AuGe12Si16P3 [P1] was studied in r2SCAN, where its n(Si 3p) per atom summed over filled states equals 2.7, its mean energy of the filled silicon 3p states measured from the valence band edge equals -4.34 eV, its n(P 3p) per atom summed over filled states equals 3.5 and its mean energy of the filled phosphorus 3p states measured from the valence band edge equals -5.07 eV.

Ba2 Ni1 Pt4 Sb3 [P-4m2, #115] was studied in r2SCAN, where its n(Sb 5s) per atom summed over filled states equals 1.7, its Sb 5s-band center vs. EF (occupied states) equals -9.96 eV, its n(Sb 5p) per atom summed over filled states equals 3.7 and its Sb 5p-band center vs. EF (occupied states) equals -3.74 eV.